Calculated properties

formula; symmetry; system; theory; remark; result
triclinic C14H18O12S2Zn; P-1, triclinic; -; r2SCAN+rVV10; -; "Zn-site Vzz -1.67 ×10²¹ V/m²; quadrupole asymmetry parameter for zinc 0.38; Zn quadrupolar coupling magnitude 4.93 MHz; highest NQR transition frequency for Zn 1.44 MHz; S-site Vzz -20.6 ×10²¹ V/m²; quadrupole asymmetry parameter for sulfur 0.21"
tetragonal scandium cobalt zinc boride (Sc2Co5ZnB2); P4/mbm, tetragonal; -; r2SCAN; -; "number of electrons in occupied 3d states per Sc atom 2.0; DOS-weighted average of E − EF over occupied Sc 3d states -2.35 eV; number of electrons in occupied 3d states per Co atom 7.9; DOS-weighted average of E − EF over occupied Co 3d states -1.85 eV; number of electrons in occupied 3d states per Zn atom 9.9; DOS-weighted average of E − EF over occupied Zn 3d states -6.93 eV"
cubic strontium bismuth iodide (Sr3BiI3); Pm-3m, cubic; -; r2SCAN+rVV10 shifted to the HSE06 gap; -; "absorption coefficient at 589 nm from direct transitions 6.1 per μm; photovoltaic efficiency limit of a 0.5 μm film from direct optical transitions 25.5 %"
trigonal Hg2Sn4Se5Te; P3m1, trigonal; -; LDA; doubtful: it includes the strain energy of another functional's geometry; ΔEf -0.30 eV/atom
EuGeBr4; C2; -; r2SCAN+rVV10; -; "average Eu Bader charge 1.53 e; average Ge Bader charge 0.99 e; average Br Bader charge -0.63 e"
cubic Ba-Sr-Ga compound BaSrGa; F-43m, cubic; -; HISS; -; mean atomic volume 43.2 A^3/atom
orthorhombic La5Si2Te2; Cmce, orthorhombic; -; r2SCAN+rVV10; -; DOS(EF) 0.51 per eV per atom
rhombohedral Sc-Co-Ni compound Sc4CoNi2; R-3m, rhombohedral; double counting: fixed, kelvin: 600; r2SCAN+DMFT at 600 K with a fixed double counting; -; magnetic-ion character at the poorer band edge in DMFT, set to 0 if gapless or if a wide band determines the gap 0.00 %